Calculated properties

* cubic KTaS₃ in Pm-3m: revTPSS unit-cell volume 113.8 Å³, number of atoms in the cell 5, volume per atom 22.76 Å³
* HfTaNb2S8 in C2/m: r²SCAN+D3(BJ) unit-cell volume 479.4 Å³, number of formula units Z 2
* orthorhombic Zr₂TaC₃ in Immm: PET-MAD-S 1.6 (machine-learned potential) unit-cell volume 148.4 Å³, number of formula units Z 2
* rhombohedral LaGaTe₂ in R-3m: r²SCANh unit-cell volume (hexagonal axes, Z = 3) 418.4 Å³
* rhombohedral KY₂NbO₆ in R3: PBEsol unit-cell volume (hexagonal axes) 433.0 Å³, number of formula units Z 3, volume per atom 14.43 Å³
* K3Ta3O6(BO3)2 in P-62m: r2SCAN unit-cell volume 262.0 Å³, number of atoms in the cell 20
* tetragonal LuHfN₂ in I4₁/amd: r2SCAN unit-cell volume (Z = 4) 196.2 Å³, volume per atom 12.26 Å³
* tetragonal Pb₄CdS₃Se₂ in I4mm: r2SCAN unit-cell volume (20 atoms) 533.5 Å³
* orthorhombic RuCoAl in Cmcm: r²SCAN+rVV10 unit-cell volume (Z = 4) 153.6 Å³
* rhombohedral RbNaSn₂Cl₆ in R3: r2SCAN unit-cell volume (hexagonal axes) 978.0 Å³, number of formula units Z 3
* monoclinic Ta₅Ni in P2/m: SG4 unit-cell volume (Z = 1) 99.29 Å³, volume per atom 16.55 Å³
* tetragonal CaSnTe₂ in P4/mmm: r²SCAN+rVV10 unit-cell volume (Z = 1) 128.2 Å³